First-principles data

r²SCAN run on BiGd2O2(103) surface [I4/mmm, no. 139], O termination above Gd2Bi finished: isotropic part of the surface stress tensor (positive for tension) = 1.5 N/m
r²SCAN run on Al2CuIr(001) surface [Cmme, no. 67], a half-occupied layer of Cu termination above Al finished: isotropic part of the surface stress tensor (positive for tension) = 1.0 N/m
r²SCAN run on AgO14P4Ru2(010) surface [P-1, no. 2], a half-occupied layer of AgRu termination above O finished: isotropic part of the surface stress tensor (positive for tension) = -1.0 N/m
r²SCAN run on Ba4GaO(001) surface [P21/m, no. 11], BaO termination above Ba finished: isotropic part of the surface stress tensor (positive for tension) = 0.6 N/m